Compound  Symmetry  Functional  Result
Cs2Hg3I8  Cm  r2SCAN+rVV10  elastic constant (C11) 20.6 GPa; elastic constant (C12) 8.2 GPa; elastic constant (C13) 5.0 GPa; elastic constant (C22) 19.0 GPa; elastic constant (C23) 5.0 GPa; elastic constant (C33) 15.9 GPa
Ba3Au3Zn  C2/m  r2SCAN  elastic constant (C44) 14.4 GPa; elastic constant (C55) 13.6 GPa; elastic constant (C66) 12.5 GPa; elastic constant (C15) -2.9 GPa; elastic constant (C25) -1.9 GPa; elastic constant (C35) -5.0 GPa
Ca2Ni2In  Immm  r2SCAN  elastic constant (C11) 113 GPa; elastic constant (C12) 59.8 GPa; elastic constant (C13) 51.9 GPa; elastic constant (C22) 110 GPa; elastic constant (C23) 33.3 GPa; elastic constant (C33) 75.9 GPa
fluckite CaMn(HAsO4)2·2H2O  -  r2SCAN+U+rVV10  elastic constant (C11) 118 GPa; elastic constant (C12) 28.8 GPa; elastic constant (C13) 25.8 GPa; elastic constant (C22) 91.2 GPa; elastic constant (C23) 30.8 GPa; elastic constant (C33) 98.1 GPa
MnCo5Al4  P4/mmm  r2SCAN  elastic constant (C11) 283 GPa; elastic constant (C12) 125 GPa; elastic constant (C13) 126 GPa; elastic constant (C33) 328 GPa; elastic constant (C44) 157 GPa; elastic constant (C66) 162 GPa
Ag2PdGaF6  P-1  r2SCAN  elastic constant (C44) 18.3 GPa; elastic constant (C55) 30.3 GPa; elastic constant (C66) 32.9 GPa; elastic constant (C14) -6.2 GPa; elastic constant (C15) -17.4 GPa; elastic constant (C16) 2.3 GPa
C16H12CuN8  C2/c  r2SCAN+rVV10  elastic constant (C46) 1.7 GPa
C2H10GaN  C2/c  r2SCAN+rVV10  elastic constant (C46) 0.3 GPa
Mn2Co2IrPdAl2  P-4m2  r2SCAN  elastic constant (C11) 333 GPa; elastic constant (C12) 66.6 GPa; elastic constant (C13) 141 GPa; elastic constant (C33) 260 GPa; elastic constant (C44) 130 GPa; elastic constant (C66) 53.6 GPa
Ba4RhPd  C2/c  r2SCAN+rVV10  elastic constant (C11) 34.0 GPa; elastic constant (C12) 10.5 GPa; elastic constant (C13) 11.8 GPa; elastic constant (C22) 13.3 GPa; elastic constant (C23) 1.9 GPa; elastic constant (C33) 33.9 GPa
Cs4IrO4  C2/m  r2SCAN  elastic constant (C11) 42.9 GPa; elastic constant (C12) 22.8 GPa; elastic constant (C13) 18.1 GPa; elastic constant (C22) 65.4 GPa; elastic constant (C23) 14.5 GPa; elastic constant (C33) 48.7 GPa
C20H20N2O8Zn  P-1  r2SCAN+rVV10  elastic constant (C45) -3.6 GPa; elastic constant (C46) -0.5 GPa; elastic constant (C56) -0.4 GPa
ZnGa3ON3  P1  r2SCAN  elastic constant (C44) 72.1 GPa; elastic constant (C55) 73.3 GPa; elastic constant (C66) 87.2 GPa; elastic constant (C14) -0.2 GPa; elastic constant (C15) -0.4 GPa; elastic constant (C16) -0.3 GPa
Nb14VGa  P4/mmm  r2SCAN  elastic constant (C11) 233 GPa; elastic constant (C12) 136 GPa; elastic constant (C13) 128 GPa; elastic constant (C33) 241 GPa; elastic constant (C44) 20.3 GPa; elastic constant (C66) 29.6 GPa
Gd4PdCd  F-43m  r2SCAN  elastic constant (C11) 88.0 GPa; elastic constant (C12) 37.9 GPa; elastic constant (C44) 23.4 GPa
Zr4RuPd  P4/mmm  r2SCAN  elastic constant (C11) 234 GPa; elastic constant (C12) 89.0 GPa; elastic constant (C13) 104 GPa; elastic constant (C33) 168 GPa; elastic constant (C44) 63.9 GPa; elastic constant (C66) 50.7 GPa